Calculated properties

r2SCAN+SOC gives MoAs2 (space group C2/m) (+6.75% shear strain between [001] and [010]) a calculated band gap of 0.0 eV. In experiments on unstrained MoAs2 (C2/m), the band gap is 0 eV (a metal, no gap).
DFT-r2SCAN predicts that YScO2S (space group #11) has a calculated band gap of 3.3 eV.
DFT-r2SCAN gives MgAg4Zn3 (space group #123) a calculated band gap of 0.0 eV.
DFT-PBEsol predicts that Ti3As (space group Pm-3n) has a calculated band gap of 0.0 eV.
DFT-HSE06 predicts that Rb3KCu2Sb2 (space group #6) has a calculated band gap of 1.8 eV.
DFT-HSE06 gives Th3Ni3Sb4 (space group #220) a calculated band gap of 1.0 eV.
DFT-HSE06 predicts that Ag2CuSn (space group #10) (on the lattice of Ag2CuAl) has a calculated band gap of 0.0 eV.
r2SCAN+U predicts that calcite-type manganese(II) carbonate has a calculated band gap of 4.3 eV.